Computed values

HfNbN2 (space group P-3m1), 2 + 2 superlattice by rVV10 → density of states within about 0.4 eV of the Fermi level 0.278 states/eV per atom
BiCuNiO4 (space group Imma) by r2SCAN+U → volume 12.3 Å³/atom
Y6N5F (space group C2/m), -1% biaxial strain in the (001) plane by optB88-vdW → calculated band gap 0.00 eV
monoclinic U$_2$LaNa$_3$S$_6$ (space group #12) by DFT (r2SCAN) → magnetic moment 0.50 μB/atom
V(SO4)2 (space group C2/m), at 300 K by r2SCAN+U+rVV10 → isochoric heat capacity 2.10 MJ/(m³ K)
rhombohedral Al$_4$GaP$_3$As$_2$ (space group #160) by MVS → hole mass (harmonic mean over directions) 0.359 m_e
orthorhombic WNbO$_4$ (space group #65) by hybrid DFT (HSE06) → sizes of the largest moments within atomic spheres (W) 1.30 μB
orthorhombic InZr$_2$Hf$_3$ (space group #65) by DFT (r2SCAN) → unscreened plasma energy of free electrons 3.16 eV, least unscreened plasma energy over polarisations 2.89 eV, lowest plasmon 16.61 eV, plasmonic quality −ε1/ε2 at 633 nm 0.21, sunlight absorbed by an opaque piece 40 %, daylight through a 10 nm film 25 %
ScCuB (space group Cmcm) by DFT (r2SCAN) → formation energy -0.51 eV/atom
stannite-type HgCu$_2$GeTe$_4$ by r2SCAN+rVV10 → shear modulus 22.5 GPa, Young's modulus 59.3 GPa, Poisson ratio 0.32, density 6.71 g/cm³, hydrostatic bulk modulus 54.6 GPa, universal anisotropy index 0.86 [measured: density 6.743 g/cm³ (tetragonal, calculated from X-ray cell)]
monoclinic C$_{17}$H$_{20}$N$_2$ (space group #4) by r2SCAN+rVV10 shifted to the HSE06 gap → refractive index at long wavelengths 1.82, electronic permittivity 3.33, refractive index at 589 nm 1.91, birefringence at long wavelengths 0.313, birefringence at 589 nm 0.442, Abbe number 10
zinc-blende GeSi (space group F-43m) by DFT (r2SCAN) → magnetic moment 0.00 μB/atom
Pb2SeTe (space group I41/amd), (110) surface, 8.9 Å film by DFT-PBEsol → surface ionization energy 4.75 eV
trigonal In$_2$ScN$_3$ (space group #156) by PET-MAD-S 1.6 (machine-learned potential) → bulk modulus 135 GPa
tetragonal YBa$_2$O$_3$F (space group #129) by DFT (r2SCAN) (remark: without LO-TO splitting) → highest zone-center phonon 566 cm-1
monoclinic GaInNa$_2$O$_4$ (space group #10) by DFT (r2SCAN) → electrons per atom (filled shells, In 5s) 0.5, band centre from the valence band top (filled shells, In 5s) -4.37 eV, electrons per atom (filled shells, In 5p) 0.7, band centre from the valence band top (filled shells, In 5p) -2.69 eV, electrons per atom (filled shells, Ga 4s) 0.6, band centre from the valence band top (filled shells, Ga 4s) -4.93 eV